According to SevenNet-l3i5 (machine-learned potential), hexagonal vanadium disilicide (+0.75% shear strain between [11-20] and [1-100]) has a lowest optical phonon frequency at Γ (imaginary shown as negative) of 122.0 cm⁻¹. At the EAM (force field) level, tetragonal NiPt2W [I-4m2] (remark: doubtful: it relaxed to a cell whose proportions differ from the given one's by over 8%) shows a lowest optical phonon frequency at Γ (imaginary shown as negative) of 79.91 cm⁻¹. According to GGA-PBEsol, orthorhombic N2TaTi [Pmma] has a lowest optical phonon frequency at Γ (imaginary shown as negative) of 129.6 cm⁻¹, an electron-phonon coupling constant λ of 0.419 and an electron mean free path at 300 K of 5.367 nm. According to PET-OMAD-S (machine-learned potential), tetragonal AlCuTa2 [I4/mmm] has a lowest optical phonon frequency at Γ (imaginary shown as negative) of 129.8 cm⁻¹. According to HSE06+D3, tetragonal carbon dioxide (CO2) [P42/mnm] has a lowest optical phonon frequency at Γ (imaginary shown as negative) of 88.46 cm⁻¹. According to GGA-PBEsol, hexagonal AlCHfTa [P-6m2] has a lowest optical phonon frequency at Γ (imaginary shown as negative) of 59.59 cm⁻¹, a ρab (phonon-limited, 300 K) of 23.60 micro-ohm cm, a phonon-limited electrical resistivity ρc at 300 K of 33.61 micro-ohm cm, an electron-phonon coupling constant λ of 0.269 and an electron mean free path at 300 K of 8.652 nm. At the HSE level, monoclinic Pb6S3SeTe2 [C2/m] shows a lowest optical phonon frequency at Γ (imaginary shown as negative) of -35.04 cm⁻¹. At the SOGGA level, Ba2ScAsO6 [Fm-3m] shows a lowest optical phonon frequency at Γ (imaginary shown as negative) of 132.7 cm⁻¹. At the r2SCAN+rVV10 level, monoclinic MgMoSe4 [C2/c] shows a lowest optical phonon frequency at Γ (imaginary shown as negative) of -45.65 cm⁻¹. According to r²SCAN, Na2ThSb2 [P-3m1] has a lowest optical phonon frequency at Γ (imaginary shown as negative) of 91.04 cm⁻¹, an average ε∞ of 10.25 and an orientationally averaged refractive index in the long-wavelength limit of 3.201. According to rev-vdW-DF2, monoclinic HfSe2Te2Zr [P2/m] (on the lattice of ZrTiSe2Te2) has a lowest optical phonon frequency at Γ (imaginary shown as negative) of 53.56 cm⁻¹. According to r²SCAN, orthorhombic CaCdCu4O6 [Pmm2] (+3% biaxial strain in the (100) plane) has a lowest optical phonon frequency at Γ (imaginary shown as negative) of 70.89 cm⁻¹. According to rev-vdW-DF2, trigonal Br6Ca2Pb [P-31m] has a lowest optical phonon frequency at Γ (imaginary shown as negative) of 16.87 cm⁻¹. According to r²SCAN, tetragonal Al3CaFe2 [P4/mmm] has a lowest optical phonon frequency at Γ (imaginary shown as negative) of 113.6 cm⁻¹. At the r²SCAN level, chalcopyrite AgAlS2 [I-42d] (+2.4% biaxial strain in the (110) plane, other dimensions held) shows a lowest optical phonon frequency at Γ (imaginary shown as negative) of 39.12 cm⁻¹. At the HSE level, rhombohedral CuLaPdZn [R3m] (-2.4% biaxial strain in the (11-20) plane) shows a lowest optical phonon frequency at Γ (imaginary shown as negative) of 81.59 cm⁻¹.